DFT results

## Ba3S4I2 (space group C2/c), point defect V_Ba, 4e site (0, 0.18, 0.25)
r²SCAN+rVV10 with HSE06 band edges results
remark: further charges may be stable
unpaired electrons (charge +1): 3
unpaired electrons (charge 0): 2
unpaired electrons (charge -1): 1
unpaired electrons (charge -2): 0.00

## mückeite (BiCuNiS3), temp. 300 K
r²SCAN results
lattice thermal conductivity: 2.3 W/(m K)
isotopically pure lattice thermal conductivity: 2.4 W/(m K)
lattice thermal conductivity in 100 nm grains: 1.3 W/(m K)
lattice thermal diffusivity: 1.2 mm²/s
isochoric heat capacity: 1.97 MJ/(m³ K)
heat capacity weighted anharmonic linewidth percent of frequency: 1.9

## non-crystalline W-Ti (22 at.% Ti, balance W)
r²SCAN results
remark: a learned potential made the glass; some cells are partly ordered
harmonic heat capacity (500 K): 0.159 J/(g K)
harmonic heat capacity (600 K): 0.160 J/(g K)

## zinc-blende CdSe (space group F-43m), Cd on Se's site, in the growth that favours it most
r²SCAN+rVV10 with HSE06 band edges results
formation energy with Fermi level at valence band top (charge +2): -0.18 eV

## AgZn3InS5 (space group P1), point defect Zn_In, 1a position (0.5, 0.74, 0.2), optimal growth conditions for forming this defect
r²SCAN with HSE06 band edges results
remark: further charges may be stable
formation energy with Fermi level at valence band top (charge +1): 0.96 eV
formation energy with Fermi level at valence band top (charge 0): 0.95 eV
formation energy with Fermi level at valence band top (charge -1): 1.31 eV

## ScZrV2Sb2 (space group I4mm)
r²SCAN results
largest spin moment within a sphere: 1.85 μB
mean spin splitting in the top 1 eV of filled states: 0.239 eV
mean spin splitting in the bottom 1 eV of empty states: 0.21 eV
largest spin polarisation of a current: 36 %
best other order less best altermagnet: 7.9 meV per magnetic atom

## LaRhIrGa2 (space group P4/nmm)
r²SCAN results
resistivity times mean free path along worst axis: 33.3 ×10⁻¹⁶ Ω m²

## tetragonal NbAs(103) on top of rhombohedral BiAlO3(11-20)
r²SCAN+rVV10 with HSE06 band edges results
remark: this method failed a lab check: a barrier's change between two metals on one substrate
hole barrier: 2.53 eV